Simulation summary

crystal, space group, case, functional, remark, result
AlRh2O6, P4_2/mnm, -, r²SCAN, -, mean Bader basin volume (Al) 3.2 Å³; mean Bader basin volume (Rh) 10.3 Å³; mean Bader basin volume (O) 10.8 Å³
Mg2ZnSeS2, Cmc2_1, Zn vacancy (V_Zn), DD-RSH-CAM, -, transition level above valence band (+4/+3) 0.30 eV; transition level below conduction band (+4/+3) 4.39 eV; transition level above valence band (+3/+2) 0.32 eV; transition level below conduction band (+3/+2) 4.37 eV; transition level above valence band (+2/0) 1.45 eV; transition level below conduction band (+2/0) 3.24 eV
ZrSe2, R-3m, "sheet, 1 layer", r2SCAN+D3(BJ)-ATM, -, cleavage energy 0.25 J/m²
Fe7(HPO4)4(PO4)2, P-1, -, HSE, -, computed band gap 3.60 eV
FeNi4Rh4, I4/mmm, -, r²SCAN, -, mean Bader charge (Fe) 0.67 e; mean Bader charge (Ni) 0.10 e; mean Bader charge (Rh) -0.26 e
TeSe4, Cc, -, r2SCAN and r2SCAN+rVV10, -, electronic permittivity 10.9; ionic permittivity 5.65; refractive index 3.29; birefringence 1.087; reflectance below the gap 0.286; electronic polarisability 29.4 Å³ per formula unit
YBiTe3, P21/m, -, r2SCAN+rVV10, -, isochoric specific heat at 298 K 0.179 J/(g K)
Li2Si2O5, Ccc2, -, r²SCAN, signs depend on the cell's orientation, Pockels coefficient (r33) -0.83 pm/V; Pockels coefficient (r13) 0.33 pm/V; Pockels coefficient (r51) 0.30 pm/V; Pockels coefficient (r42) 0.08 pm/V; Pockels coefficient (r23) 0.07 pm/V